Simulation summary

MnKCl3 (Pnma, orthorhombic) | r2SCAN+U | EFG tensor eigenvalue V_zz for K -0.88 ×10²¹ V/m² | electric field gradient asymmetry η at the potassium nucleus 0.96 | abs(C_Q) for K 1.28 MHz | highest zero-field quadrupole resonance frequency of the K nuclei 0.732 MHz | EFG tensor eigenvalue V_zz for Mn -2.63 ×10²¹ V/m² | electric field gradient asymmetry η at the manganese nucleus 0.78